Computed values

crystal & symmetry & theory & result \\
\hline
bcc iron & Im$\bar{3}$m & GGA-PBE & volume of the conventional unit cell (2 atoms) 22.68 Å³ \\
Si$_{4}$H$_{9}$Cl$_{5}$ & P1 & r2SCAN+D4 & volume of the unit cell (18 atoms) 332.6 Å³ \\
Sc$_{4}$Y$_{3}$N$_{7}$ & Immm & PET-OMat-S+D3(BJ) (machine-learned potential) & cell volume V 352.7 Å³; number of atoms in the cell 28 \\
Ba$_{2}$Ca$_{2}$As$_{2}$O & I4/mmm & MACE-MPA-0 (machine-learned potential) & unit cell volume (Z = 2) 387.5 Å³; volume per atom 27.68 Å³ \\
BaPdS$_{2}$ & Cmcm & AM05 & volume of the conventional unit cell (16 atoms) 405.8 Å³; volume per atom 25.37 Å³ \\
KIr(PO$_{4}$)$_{2}$ & C2/m & r²SCAN & volume of the unit cell (24 atoms) 331.2 Å³ \\
Ba$_{2}$ZnPb & Fm$\bar{3}$m & PBEsol+D3(BJ) & conventional cell volume 532.2 Å³; number of formula units Z 4 \\
ZrGeO4 & P-4m2 & MACE-MPA-0 (machine-learned potential) & unit cell volume (6 atoms) 66.26 Å³ \\
RbKCd$_{2}$As$_{2}$ & C2/m & HSE & volume of the unit cell 378.6 Å³; number of atoms in the cell 12; volume per atom 31.55 Å³ \\
MnV2O4 & Fd-3m & r2SCAN+rVV10 & unit cell volume (Z = 8) 602.0 Å³ \\
LiRhAl3 & Cmcm & r2SCAN+rVV10 & unit cell volume 275.8 Å³; number of atoms in the cell 20 \\
Ni$_{2}$AgSn$_{4}$ & C2/m & r²SCAN & unit cell volume (14 atoms) 278.2 Å³ \\
Cd3ZnO4 & P-43m & AM05 & volume of the conventional unit cell 121.3 Å³; number of formula units Z 1 \\
Sc$_{3}$Pd$_{2}$Ag & P4/mmm & GGA-PBEsol & cell volume 108.4 Å³; number of formula units Z 1 \\
Zr2Ir2Cu & C2/c & GGA-PBEsol & conventional cell volume 333.1 Å³; number of formula units Z 4 \\
CsLiCrO$_{3}$ & Cmcm & PBE+U & volume of the conventional unit cell 407.5 Å³; number of atoms in the cell 24 \\
Sr2Ag2O5 & Pna21 & r2SCAN+U+rVV10 & conventional cell volume (Z = 4) 556.6 Å³; volume per atom 15.46 Å³ \\
GaAl2P3 & I-4m2 & GFN1-xTB (tight binding) & volume of the conventional unit cell 261.1 Å³; number of atoms in the cell 12 \\
layered perovskite Sr2MoO4 & I4/mmm & HSE & volume of the unit cell 196.8 Å³; number of formula units Z 2 \\
AgSnSiSe$_{4}$ & C2 & r²SCAN & unit cell volume (Z = 2) 408.9 Å³ \\
Zr$_{5}$AlSb$_{3}$ & P6$_{3}$/mcm & r²SCAN & unit-cell volume 382.1 Å³; number of atoms in the cell 18; volume per atom 21.23 Å³ \\
PdCo$_{2}$Sn$_{4}$ & C2/m & MACE-MPA-0 (machine-learned potential) & conventional cell volume 264.4 Å³; number of atoms in the cell 14; volume per atom 18.89 Å³ \\
ScZrIr$_{2}$ & P4/mmm & HISS+SOC & unit cell volume (Z = 1) 68.35 Å³ \\
Cd$_{5}$S$_{3}$Te$_{2}$ & Imm2 & PET-OMat-S (machine-learned potential) & unit cell volume 596.4 Å³; number of formula units Z 2 \\